Formula & Symmetry & Case & measured & Theory & Calculated bandgap energy [eV] \\
\hline
C$_{10}$H$_6$N$_6$O$_3$ & P$\bar{1}$ & - & - & hybrid DFT (HSE06) & 3.1 \\
NiFe$_5$ & Cmmm & - & - & DFT (r2SCAN) & 0.0 \\
CuIr & Pm$\bar{3}$m & - & - & r²SCAN+SOC & 0.0 \\
BiAs$_5$Se$_6$Te$_3$ & P3m1 & - & - & HSE06+D3 & 0.7 \\
Au$_3$La & Pmmn & - & - & DFT (r2SCAN) & 0.0 \\
Ba6Au2Al & Fmmm & (100) surface, 11.4 Å film & - & hybrid DFT (HSE06) & 0.0 \\
Cs2Sr3I8 & C2/m & - & - & r²SCAN+rVV10 & 4.5 \\
B$_3$N$_2$P & Imm2 & (100) biaxial strain, ε$_∥$ = +3.6%, ε$_⊥$ = 0 & - & r²SCANh & 1.2 \\
Ca4As7P & Cm & - & - & hybrid DFT (HSE06) & 0.0 \\
C14H9ClN2 & P21 & - & - & hybrid DFT (HSE06) & 3.3 \\
HfO$_2$ & C2/m & - & HfO2 (monoclinic, P21/c): band gap = 5.8 eV & PBE0 & 7.4 \\
HfCdF$_6$ & Fm$\bar{3}$m & at a pressure of 16 GPa & - & hybrid DFT (HSE06) & 7.9 \\